Within r2SCAN, CsCl-type GdAl in Pm-3m is found to have a plasma frequency of 3.15 eV, a rms Fermi velocity of 6.68 ×10⁵ m/s and a resistivity times mean free path of 34.9 ×10⁻¹⁶ Ω m².
yttrium molybdenum nitride (YMoN₃) in No. 63 was studied in r2SCAN, where its bulk over shear modulus equals 2.06, its longitudinal sound speed equals 6.75 km/s, its transverse sound speed equals 3.67 km/s, its mean sound speed equals 4.09 km/s, its Debye temperature equals 511 K and its minimum lattice thermal conductivity equals 1.4 W/(m K).
silver zinc fluoride (Ag₂ZnF₆) in No. 14 was studied in r2SCAN, where its nearest neighbours (Zn–F) equals 1.98 Å and its nearest neighbours (Ag–F) equals 2.10 Å.
Sb(0001) grown on ZrTe(112̄0) was studied in r2SCAN+rVV10, where its work of separation equals 0.779 J/m², its shortest distance across equals 2.96 Å and its contact potential equals 0.788 eV.